We ran r2SCAN meta-GGA on ZnAlBS<sub>4</sub> (I-4) and found that its Zn 3d PDOS per atom integrated over occupied states is 10, its occupied Zn 3d band centre relative to the VBM is -6.09 eV, its Al 3p PDOS per atom integrated over occupied states is 1.6, its B 2p PDOS per atom integrated over occupied states is 2.3, its S 3p PDOS per atom integrated over occupied states is 4.7 and its occupied S 3p band centre relative to the VBM is -2.59 eV.

When thallium gallium selenide (I4/mcm) is calculated with r²SCAN+rVV10, the Tl 6s PDOS per atom integrated over occupied states is 1.8, the occupied Tl 6s band centre relative to the VBM is -4.61 eV, the Tl 6p PDOS per atom integrated over occupied states is 1.0, the Ga 4s PDOS per atom integrated over occupied states is 1.0, the occupied Ga 4s band centre relative to the VBM is -6.99 eV and the Ga 4p PDOS per atom integrated over occupied states is 1.7.

When RbPbClF2 (Cmcm) is calculated with r2SCAN meta-GGA, the Cl 3p PDOS per atom integrated over occupied states is 5.7, the occupied Cl 3p band centre relative to the VBM is -0.40 eV, the F 2p PDOS per atom integrated over occupied states is 5.6 and the occupied F 2p band centre relative to the VBM is -2.72 eV.

We ran r²SCAN+U on Ag<sub>2</sub>CuCoF<sub>6</sub> (P2<sub>1</sub>/c) and found that its Ag 4d PDOS per atom integrated over occupied states is 10, its occupied Ag 4d band centre relative to the VBM is -1.41 eV, its Cu 3d PDOS per atom integrated over occupied states is 9.1, its occupied Cu 3d band centre relative to the VBM is -2.46 eV, its Co 3d PDOS per atom integrated over occupied states is 7.1 and its occupied Co 3d band centre relative to the VBM is -2.92 eV.

When La<sub>4</sub>Pd<sub>5</sub>Au<sub>2</sub> (P2/m) is calculated with r2SCAN meta-GGA, the La 5d PDOS per atom integrated over occupied states is 2.0, the mean energy of the filled lanthanum 5d states measured from the Fermi level is -2.59 eV, the La 4f PDOS per atom integrated over occupied states is 0.2, the mean energy of the filled lanthanum 4f states measured from the Fermi level is -2.52 eV, the Pd 4d PDOS per atom integrated over occupied states is 9.3 and the mean energy of the filled palladium 4d states measured from the Fermi level is -3.06 eV.

When Cs<sub>2</sub>CdSnO<sub>4</sub> (I-4) is calculated with r2SCAN meta-GGA, the Sn 5p PDOS per atom integrated over occupied states is 1.0, the occupied Sn 5p band centre relative to the VBM is -2.48 eV, the O 2p PDOS per atom integrated over occupied states is 5.2 and the occupied O 2p band centre relative to the VBM is -1.23 eV.

We ran r2SCAN meta-GGA on Zn<sub>3</sub>MnS<sub>4</sub> (P-43m) and found that its Zn 3d PDOS per atom integrated over occupied states is 10, its occupied Zn 3d band centre relative to the VBM is -6.48 eV, its Mn 3d PDOS per atom integrated over occupied states is 5.3, its occupied Mn 3d band centre relative to the VBM is -2.38 eV, its S 3p PDOS per atom integrated over occupied states is 5.2 and its occupied S 3p band centre relative to the VBM is -2.93 eV.

When K2TlPuBr6 (P21/c) is calculated with r²SCAN+U, the K 3p PDOS per atom integrated over occupied states is 6.0, the occupied K 3p band centre relative to the VBM is -12.92 eV, the Tl 6s PDOS per atom integrated over occupied states is 1.9, the occupied Tl 6s band centre relative to the VBM is -3.81 eV, the Tl 6p PDOS per atom integrated over occupied states is 0.8 and the Pu 6d PDOS per atom integrated over occupied states is 1.9.

We ran r2SCAN meta-GGA on La<sub>2</sub>Ru<sub>2</sub>In<sub>3</sub> (P-1) and found that its In 5s PDOS per atom integrated over occupied states is 1.1, its mean energy of the filled indium 5s states measured from the Fermi level is -6.07 eV, its In 5p PDOS per atom integrated over occupied states is 2.0 and its mean energy of the filled indium 5p states measured from the Fermi level is -2.74 eV.

We ran r²SCAN+rVV10 on K<sub>4</sub>Ce<sub>3</sub>AcSe<sub>8</sub> (R-3m) and found that its K 3p PDOS per atom integrated over occupied states is 6.0, its occupied K 3p band centre relative to the VBM is -14.27 eV, its Ce 5d PDOS per atom integrated over occupied states is 1.7, its Ce 4f PDOS per atom integrated over occupied states is 1.2, its occupied Ce 4f band centre relative to the VBM is -0.23 eV and its Ac 6d PDOS per atom integrated over occupied states is 1.8.

We ran r2SCAN meta-GGA on Mn<sub>13</sub>Ga<sub>9</sub> (C2/m) and found that its Mn 3d PDOS per atom integrated over occupied states is 5.7, its mean energy of the filled manganese 3d states measured from the Fermi level is -2.90 eV, its Ga 4s PDOS per atom integrated over occupied states is 1.3, its mean energy of the filled gallium 4s states measured from the Fermi level is -6.88 eV, its Ga 4p PDOS per atom integrated over occupied states is 2.6 and its mean energy of the filled gallium 4p states measured from the Fermi level is -3.35 eV.

We ran r²SCAN+rVV10 on Li<sub>3</sub>BaSb<sub>2</sub> (C2/m) and found that its Ba 5p PDOS per atom integrated over occupied states is 6.0, its occupied Ba 5p band centre relative to the VBM is -13.71 eV, its Sb 5s PDOS per atom integrated over occupied states is 1.7, its occupied Sb 5s band centre relative to the VBM is -8.67 eV, its Sb 5p PDOS per atom integrated over occupied states is 4.6 and its occupied Sb 5p band centre relative to the VBM is -1.83 eV.

When Hf<sub>3</sub>Pd<sub>2</sub>CuZn<sub>3</sub> (P-62m) is calculated with r2SCAN meta-GGA, the Zn 3d PDOS per atom integrated over occupied states is 9.9 and the mean energy of the filled zinc 3d states measured from the Fermi level is -7.27 eV.

We ran r²SCAN+rVV10 on Ba<sub>2</sub>InBiO (P2<sub>1</sub>/m) and found that its Bi 6s PDOS per atom integrated over occupied states is 1.7, its occupied Bi 6s band centre relative to the VBM is -10.50 eV, its Bi 6p PDOS per atom integrated over occupied states is 4.2, its occupied Bi 6p band centre relative to the VBM is -1.82 eV, its O 2p PDOS per atom integrated over occupied states is 5.1 and its occupied O 2p band centre relative to the VBM is -3.63 eV.

We ran r2SCAN meta-GGA on Ba<sub>5</sub>Sr<sub>2</sub>Ta<sub>3</sub>O<sub>15</sub> (I4) and found that its Ba 5p PDOS per atom integrated over occupied states is 5.9, its mean energy of the filled barium 5p states measured from the Fermi level is -10.54 eV, its Ta 5d PDOS per atom integrated over occupied states is 2.4, its mean energy of the filled tantalum 5d states measured from the Fermi level is -2.99 eV, its O 2p PDOS per atom integrated over occupied states is 5.1 and its mean energy of the filled oxygen 2p states measured from the Fermi level is -1.60 eV.

When NdCo9Si2 (I41/amd) is calculated with r2SCAN meta-GGA, the Nd 5d PDOS per atom integrated over occupied states is 2.5, the mean energy of the filled neodymium 5d states measured from the Fermi level is -2.73 eV, the Co 3d PDOS per atom integrated over occupied states is 7.8, the mean energy of the filled cobalt 3d states measured from the Fermi level is -2.53 eV, the Si 3p PDOS per atom integrated over occupied states is 3.2 and the mean energy of the filled silicon 3p states measured from the Fermi level is -4.71 eV.

We ran r2SCAN meta-GGA on Ba<sub>4</sub>HfRu<sub>3</sub>O<sub>12</sub> (R-3m) and found that its O 2p PDOS per atom integrated over occupied states is 5.0 and its occupied O 2p band centre relative to the VBM is -3.83 eV.

We ran r²SCAN+rVV10 on Cs<sub>3</sub>CdPu<sub>2</sub>S<sub>6</sub> (C2/m) and found that its Cs 5p PDOS per atom integrated over occupied states is 5.9, its mean energy of the filled cesium 5p states measured from the Fermi level is -9.29 eV, its Cd 4d PDOS per atom integrated over occupied states is 10, its mean energy of the filled cadmium 4d states measured from the Fermi level is -8.54 eV, its Pu 6d PDOS per atom integrated over occupied states is 2.2 and its Pu 5f PDOS per atom integrated over occupied states is 5.1.

When Ag<sub>3</sub>SbF<sub>8</sub> (C222) is calculated with r²SCAN+rVV10, the F 2p PDOS per atom integrated over occupied states is 5.6 and the occupied F 2p band centre relative to the VBM is -4.59 eV.

When Ca<sub>3</sub>Mg<sub>7</sub>Ir<sub>4</sub> (C2/m) is calculated with r2SCAN meta-GGA, the Ir 5d PDOS per atom integrated over occupied states is 8.9 and the mean energy of the filled iridium 5d states measured from the Fermi level is -1.85 eV.

We ran r²SCAN+U on CaW(PO4)2 (C2/m) and found that its W 5d PDOS per atom integrated over occupied states is 3.5, its occupied W 5d band centre relative to the VBM is -4.10 eV, its P 3p PDOS per atom integrated over occupied states is 1.0, its occupied P 3p band centre relative to the VBM is -6.74 eV, its O 2p PDOS per atom integrated over occupied states is 5.0 and its occupied O 2p band centre relative to the VBM is -4.57 eV.

We ran r2SCAN meta-GGA on ScFeCoSi<sub>2</sub> (I-4m2) and found that its Si 3p PDOS per atom integrated over occupied states is 3.1 and its mean energy of the filled silicon 3p states measured from the Fermi level is -3.72 eV.

We ran r2SCAN meta-GGA on TiV<sub>3</sub>Al<sub>2</sub> (P4/nmm) and found that its Ti 3d PDOS per atom integrated over occupied states is 2.9, its mean energy of the filled titanium 3d states measured from the Fermi level is -1.66 eV, its V 3d PDOS per atom integrated over occupied states is 3.9, its mean energy of the filled vanadium 3d states measured from the Fermi level is -1.33 eV, its Al 3p PDOS per atom integrated over occupied states is 2.5 and its mean energy of the filled aluminum 3p states measured from the Fermi level is -2.74 eV.

We ran r2SCAN meta-GGA on Pd<sub>9</sub>Cu<sub>2</sub>Sb (P4/mmm) and found that its Pd 4d PDOS per atom integrated over occupied states is 9.4, its mean energy of the filled palladium 4d states measured from the Fermi level is -2.71 eV, its Cu 3d PDOS per atom integrated over occupied states is 9.8, its mean energy of the filled copper 3d states measured from the Fermi level is -2.09 eV, its Sb 5s PDOS per atom integrated over occupied states is 1.6 and its mean energy of the filled antimony 5s states measured from the Fermi level is -9.97 eV.